With DFT-r2SCAN, we obtain for SrRuRhSb2 [I-4m2, no. 119] an absorption cross section per particle volume (C_abs/V) for a small sphere immersed in water, 400 to 700 nm of 20 μm²/μm³ and an absorption cross section per particle volume (C_abs/V) for a small sphere immersed in water, 700 to 1350 nm of 6.2 μm²/μm³.

With DFT-r2SCAN, we obtain for Ag3Au4Ge [I4/mmm, no. 139] an absorption cross section per particle volume (C_abs/V) for a small sphere immersed in water, 400 to 700 nm of 21 μm²/μm³ and an absorption cross section per particle volume (C_abs/V) for a small sphere immersed in water, 700 to 1350 nm of 3.3 μm²/μm³.

Calculations on Ca6Zn16N [Im-3m, no. 229] with DFT-r2SCAN yield an absorption cross section per particle volume (C_abs/V) for a small sphere immersed in water, 400 to 700 nm of 14 μm²/μm³ and an absorption cross section per particle volume (C_abs/V) for a small sphere immersed in water, 700 to 1350 nm of 3.5 μm²/μm³.

With DFT-r2SCAN, we obtain for Sc3Pd2Si3 [Cmcm, no. 63] an absorption cross section per particle volume (C_abs/V) for a small sphere immersed in water, 400 to 700 nm of 16 μm²/μm³ and an absorption cross section per particle volume (C_abs/V) for a small sphere immersed in water, 700 to 1350 nm of 5.9 μm²/μm³.

Calculations on Au5Zn [C2/m, no. 12] with DFT-r2SCAN yield an absorption cross section per particle volume (C_abs/V) for a small sphere immersed in water, 400 to 700 nm of 30 μm²/μm³ and an absorption cross section per particle volume (C_abs/V) for a small sphere immersed in water, 700 to 1350 nm of 1.2 μm²/μm³.

Calculations on Sc3Cu4Si2 [P-62m, no. 189] with DFT-r2SCAN yield an absorption cross section per particle volume (C_abs/V) for a small sphere immersed in water, 400 to 700 nm of 17 μm²/μm³ and an absorption cross section per particle volume (C_abs/V) for a small sphere immersed in water, 700 to 1350 nm of 6.1 μm²/μm³.

With DFT-r2SCAN, we obtain for NbPd3Pt4 [I4/mmm, no. 139] an absorption cross section per particle volume (C_abs/V) for a small sphere immersed in water, 400 to 700 nm of 11 μm²/μm³ and an absorption cross section per particle volume (C_abs/V) for a small sphere immersed in water, 700 to 1350 nm of 2.6 μm²/μm³.

Calculations on Zr2NbGe [P4/mmm, no. 123] with DFT-r2SCAN yield an absorption cross section per particle volume (C_abs/V) for a small sphere immersed in water, 400 to 700 nm of 12 μm²/μm³ and an absorption cross section per particle volume (C_abs/V) for a small sphere immersed in water, 700 to 1350 nm of 4.5 μm²/μm³.

With DFT-r2SCAN, we obtain for C15 ZrV2 [Fd-3m] an absorption cross section per particle volume (C_abs/V) for a small sphere immersed in water, 400 to 700 nm of 11 μm²/μm³ and an absorption cross section per particle volume (C_abs/V) for a small sphere immersed in water, 700 to 1350 nm of 4.5 μm²/μm³.

Calculations on Rh2Se3 [R-3c, no. 167] with DFT-r2SCAN yield an absorption cross section per particle volume (C_abs/V) for a small sphere immersed in water, 400 to 700 nm of 10 μm²/μm³ and an absorption cross section per particle volume (C_abs/V) for a small sphere immersed in water, 700 to 1350 nm of 3.0 μm²/μm³.

Calculations on YNi2As2 [P4/nmm, no. 129] with DFT-r2SCAN yield an absorption cross section per particle volume (C_abs/V) for a small sphere immersed in water, 400 to 700 nm of 17 μm²/μm³ and an absorption cross section per particle volume (C_abs/V) for a small sphere immersed in water, 700 to 1350 nm of 7.1 μm²/μm³.

With DFT-r2SCAN, we obtain for SrMg9Cu3 [C2/m, no. 12] an absorption cross section per particle volume (C_abs/V) for a small sphere immersed in water, 400 to 700 nm of 15 μm²/μm³ and an absorption cross section per particle volume (C_abs/V) for a small sphere immersed in water, 700 to 1350 nm of 2.6 μm²/μm³.

Calculations on Hf2FeRh [P4/mmm, no. 123] with DFT-r2SCAN yield an absorption cross section per particle volume (C_abs/V) for a small sphere immersed in water, 400 to 700 nm of 14 μm²/μm³ and an absorption cross section per particle volume (C_abs/V) for a small sphere immersed in water, 700 to 1350 nm of 7.0 μm²/μm³.

With DFT-r2SCAN, we obtain for Sc5Ru4Rh [P4/mmm] an absorption cross section per particle volume (C_abs/V) for a small sphere immersed in water, 400 to 700 nm of 15 μm²/μm³ and an absorption cross section per particle volume (C_abs/V) for a small sphere immersed in water, 700 to 1350 nm of 10 μm²/μm³.

Calculations on LaCu4Au8 [I4/mmm] with DFT-r2SCAN yield an absorption cross section per particle volume (C_abs/V) for a small sphere immersed in water, 400 to 700 nm of 22 μm²/μm³ and an absorption cross section per particle volume (C_abs/V) for a small sphere immersed in water, 700 to 1350 nm of 3.2 μm²/μm³.

With DFT-r2SCAN, we obtain for LaCuAu [P-6m2, no. 187] an absorption cross section per particle volume (C_abs/V) for a small sphere immersed in water, 400 to 700 nm of 28 μm²/μm³ and an absorption cross section per particle volume (C_abs/V) for a small sphere immersed in water, 700 to 1350 nm of 3.5 μm²/μm³.

Calculations on Cu9Ga2Ge [P4/mmm, no. 123] with DFT-r2SCAN yield an absorption cross section per particle volume (C_abs/V) for a small sphere immersed in water, 400 to 700 nm of 25 μm²/μm³ and an absorption cross section per particle volume (C_abs/V) for a small sphere immersed in water, 700 to 1350 nm of 2.2 μm²/μm³.

With DFT-r2SCAN, we obtain for ZrSiS [P4/nmm] an absorption cross section per particle volume (C_abs/V) for a small sphere immersed in water, 400 to 700 nm of 12 μm²/μm³ and an absorption cross section per particle volume (C_abs/V) for a small sphere immersed in water, 700 to 1350 nm of 5.9 μm²/μm³.

With DFT-r2SCAN, we obtain for La5Ge5Si2 [C2/m, no. 12] an absorption cross section per particle volume (C_abs/V) for a small sphere immersed in water, 400 to 700 nm of 15 μm²/μm³ and an absorption cross section per particle volume (C_abs/V) for a small sphere immersed in water, 700 to 1350 nm of 5.3 μm²/μm³.

Calculations on MnZnGa2 [P4/mmm, no. 123] with DFT-r2SCAN yield an absorption cross section per particle volume (C_abs/V) for a small sphere immersed in water, 400 to 700 nm of 9.9 μm²/μm³ and an absorption cross section per particle volume (C_abs/V) for a small sphere immersed in water, 700 to 1350 nm of 3.6 μm²/μm³.

With r2SCAN+rVV10, we obtain for CoTe2I [P-1, no. 2] an absorption cross section per particle volume (C_abs/V) for a small sphere immersed in water, 400 to 700 nm of 18 μm²/μm³ and an absorption cross section per particle volume (C_abs/V) for a small sphere immersed in water, 700 to 1350 nm of 5.8 μm²/μm³.

Calculations on TiFeNiSn [F-43m] with DFT-r2SCAN yield an absorption cross section per particle volume (C_abs/V) for a small sphere immersed in water, 400 to 700 nm of 11 μm²/μm³ and an absorption cross section per particle volume (C_abs/V) for a small sphere immersed in water, 700 to 1350 nm of 5.7 μm²/μm³.

Calculations on Ca2Ni3Zn [P6_3/mmc, no. 194] with DFT-r2SCAN yield an absorption cross section per particle volume (C_abs/V) for a small sphere immersed in water, 400 to 700 nm of 20 μm²/μm³ and an absorption cross section per particle volume (C_abs/V) for a small sphere immersed in water, 700 to 1350 nm of 5.2 μm²/μm³.

With DFT-r2SCAN, we obtain for Y4AuSeS2 [P2/m] an absorption cross section per particle volume (C_abs/V) for a small sphere immersed in water, 400 to 700 nm of 32 μm²/μm³ and an absorption cross section per particle volume (C_abs/V) for a small sphere immersed in water, 700 to 1350 nm of 9.4 μm²/μm³.